Pd-Al-Sn compound Pd₇Al₂Sn in #139 by r2SCAN → real part ε_1 of the complex permittivity for 633 nm light -6.2, Im(ε) at 633 nm 16
YCu2InO4 in P-3m1 by HSE06 → ε_∞ 4.25, refractive index 2.06, optical birefringence 0.154, optical reflectivity at photon energies below E_g 0.120, electronic polarizability volume 14.4 Å³ per formula unit
In-Sn-Bi compound InSn₃Bi in #11 by r2SCAN+rVV10 → second-order elastic constant C46 -5.5 GPa
Ag₂S₆TeV₃ in #38 by r2SCAN → EFG V_zz (Ag) -9.83 ×10²¹ V/m², Ag-site field-gradient asymmetry parameter 0.31, EFG V_zz (Te) 81.3 ×10²¹ V/m², Te-site field-gradient asymmetry parameter 0.02
lanthanum copper telluride (LaCuTe₂) in #14 by r2SCAN+rVV10 → root-mean-square displacement of La along one axis at 0 K 0.038 Å, root-mean-square displacement of Cu along one axis at 0 K 0.055 Å, root-mean-square displacement of Te along one axis at 0 K 0.039 Å
sodium bismuth magnesium oxide (Na₃BiMg₂O₆) in #12, T = 300 K by r2SCAN → ω at 50% κ_ph accumulation 80 1/cm, ω at 90% κ_ph accumulation 245 1/cm
MgThN2 in Pnma by r2SCAN → second-order elastic constant C11 292 GPa, second-order elastic constant C12 68.5 GPa, second-order elastic constant C13 62.6 GPa, second-order elastic constant C22 324 GPa, second-order elastic constant C23 108 GPa, second-order elastic constant C33 327 GPa
lithium lead vanadium oxide (LiPbVO₅) in #15 by r2SCAN → effective mass of electrons 1.10 m_e
rubidium lithium indium phosphide (Rb₂LiInP₂) in #72 by r2SCAN+rVV10 → c-axis electron effective mass 0.22 m_e, electron effective mass m_e* along the b direction 0.24 m_e, electron effective mass m_e* along the a direction 0.24 m_e
Fe-Ni compound FeNi₅ in #12 by r2SCAN → μ_0M_s 1.17 T, spin polarization P at the Fermi energy -65 %
rubidium barium silver telluride (RbBaAg₂Te₄) in #107 by r2SCAN+rVV10 → average Bader charge of Rb 0.78 e, average Bader charge of Ag 0.11 e, average Bader charge of Ba 1.34 e, average Bader charge of Te -0.59 e
C₄H₁₂Cu₂F₄N₂O₄ in #15 by HSE06 → largest unsigned sphere-projected magnetic moment among copper sites 0.81 μ_B